[SevenNet-l3i5 (machine-learned potential)] Ru6TaHf2Sc3 in Cmmm: conventional cell volume (Z = 2) = 395.9 Å³
[LDA] GaPt3Ti2 in P4/mmm: conventional cell volume = 89.35 Å³, number of atoms in the cell = 6, volume per atom = 14.89 Å³
[PW91] fluorite MgF2 in Fm-3m: conventional cell volume (12 atoms) = 124.0 Å³
[r²SCAN+D3(BJ)] InGaAlSb3 in P3m1: conventional cell volume (6 atoms) = 184.1 Å³, volume per atom = 30.68 Å³
[PET-OMAD-S (machine-learned potential)] beta-Sn in I41/amd: conventional cell volume (4 atoms) = 107.1 Å³
[PBE] VTaZrSi6 in P2: conventional cell volume = 132.8 Å³, number of formula units Z = 1, volume per atom = 14.76 Å³
[MEAM (force field)] Mn4Fe8CoNi3 in I4mm: conventional cell volume (32 atoms) = 375.5 Å³
[r²SCAN] AlInBa in P-6m2: conventional cell volume = 101.2 Å³, number of formula units Z = 1
[optB88-vdW] LaSCl in P4/nmm: conventional cell volume (6 atoms) = 145.0 Å³
[HISS] ZnHgCd2S4 in P3m1: conventional cell volume = 189.9 Å³, number of formula units Z = 1
[PBE+D3(BJ)] antifluorite Na2Te: conventional cell volume = 371.2 Å³, number of atoms in the cell = 12
[MACE-MPA-0 (machine-learned potential)] Ni2Co4WMo in Cmmm: conventional cell volume = 186.6 Å³, number of formula units Z = 2